Computed values

NdO(NO3) (space group Pcca) by r²SCAN+rVV10 -> conduction-band effective mass 9.70 m₀
MoWS₃Se, 2D slab, uniaxial strain εyy = +2%, y in-plane and ⊥ shortest lattice vector by WC -> conduction-band effective mass 0.37 m₀
RbCrSe2 (space group R-3m) by r²SCAN+rVV10 -> conduction-band effective mass 0.48 m₀
rhombohedral GaYO₃ (space group R3c) by HSEsol -> conduction-band effective mass 0.44 m₀
triclinic CsFePO₄·6H₂O (space group P1) by r²SCAN+U -> conduction-band effective mass 0.52 m₀
orthorhombic CuLaSrS₃ (space group Pnma) by DFT-r2SCAN -> conduction-band effective mass 0.98 m₀
Cd6S5Se (space group P31m) by DFT-r2SCAN -> conduction-band effective mass 0.15 m₀
ScTiRuO6 (space group P-31c) by DFT-r2SCAN -> conduction-band effective mass 8.30 m₀
tetragonal Ba₄SSe₃ (space group P4/mmm) by DFT-r2SCAN (remark: doubtful) -> conduction-band effective mass 0.43 m₀
orthorhombic SrGe₆N₈ (space group Imm2) by DFT-r2SCAN -> conduction-band effective mass 0.99 m₀
monoclinic CdHgBr₃ (space group C2/m) by r²SCAN+rVV10 -> conduction-band effective mass 1.80 m₀
C8H6Br2Cl2CuN4 (space group P21/c) by r²SCAN+rVV10 -> conduction-band effective mass 8.20 m₀
orthorhombic TlNaSe (space group Pnma) by r²SCAN+rVV10 -> conduction-band effective mass 0.43 m₀
rhombohedral SrCa₂P₂O₈ (space group R3̄m) by DFT-r2SCAN -> conduction-band effective mass 1.60 m₀
rhombohedral AlInO₃ (space group R3̄) by DFT-r2SCAN -> conduction-band effective mass 0.31 m₀
orthorhombic Sn₂CaS₄ (space group Ama2) by r²SCAN+rVV10 -> conduction-band effective mass 0.49 m₀